{"compound": "tetragonal MgHfZrPd", "space_group": "P4mm, No. 99", "method": "mBEEF", "density of states N(E) averaged over approximately EF ± 0.2 eV [states/eV per atom]": 0.540, "average Fermi velocity [10⁵ m/s]": 4.818}
{"compound": "BaAg2SnSi", "space_group": "I4mm", "method": "r2SCAN-L", "density of states N(E) averaged over approximately EF ± 0.2 eV [states/eV per atom]": 0.385}
{"compound": "VSn", "space_group": "R-3m", "method": "LDA", "density of states N(E) averaged over approximately EF ± 0.2 eV [states/eV per atom]": 1.301, "average Fermi velocity [10⁵ m/s]": 2.766, "energy relative to the P6/mmm phase [meV/atom]": 372.5}
{"compound": "orthorhombic TaMo₂Si₆", "space_group": "C222, No. 21", "method": "LDA", "density of states N(E) averaged over approximately EF ± 0.2 eV [states/eV per atom]": 0.290}
{"compound": "PdSi", "space_group": "P4/nmm", "method": "HSEsol+SOC", "density of states N(E) averaged over approximately EF ± 0.2 eV [states/eV per atom]": 0.185, "average Fermi velocity [10⁵ m/s]": 8.799}
{"compound": "orthorhombic Pb₂CdSe₂Te", "space_group": "Immm, No. 71", "method": "MS-B86bl", "density of states N(E) averaged over approximately EF ± 0.2 eV [states/eV per atom]": 0.036}
{"compound": "BaIr2PdGa4", "space_group": "R-3m", "system": "(11-20) surface, 6.4 Å film", "method": "PBEsol", "remark": "doubtful", "density of states N(E) averaged over approximately EF ± 0.2 eV [states/eV per atom]": 0.614}
{"compound": "rhombohedral Ag₂CuAl₄", "space_group": "R3m, No. 160", "system": "biaxially strained by -3% in the (0001) plane, cell otherwise fixed", "method": "TASK", "remark": "doubtful", "density of states N(E) averaged over approximately EF ± 0.2 eV [states/eV per atom]": 0.240}